* TiYSi (#129): r2SCAN bulk modulus K 93 GPa
* PtIr<sub>4</sub>Rh<sub>4</sub> (#139): r2SCAN (remark: metallic, and in good metals electrons carry most of the heat) ratio of bulk modulus to shear modulus 1.75, longitudinal speed of sound 5.63 km/s, transverse acoustic velocity 3.21 km/s, v<sub>m</sub> 3.57 km/s, θ<sub>D</sub> 439 K, amorphous limit of the lattice thermal conductivity 1.1 W m-1 K-1
* (31-1) Co<sub>2</sub>TaB<sub>2</sub> surface (#12): r2SCAN vacuum work function 4.79 eV
* Al<sub>8</sub>ZrSc<sub>3</sub> (#160): r2SCAN CIELAB lightness 83, redness (a*) -2, CIE 1976 b* coordinate 6, chroma (C*<sub>ab</sub>) 6